With PBEsol+U+V (U and V by linear response), we obtain for Fe3CoLi4O8 (space group P1) (element: Fe) a maximum local magnetic moment (PBEsol+U+V) of 3.63 Bohr magnetons.

With PBEsol+U+V (U and V by linear response), we obtain for MnSO4·H2O (space group C2) a maximum local magnetic moment (PBEsol+U+V) of 4.18 Bohr magnetons.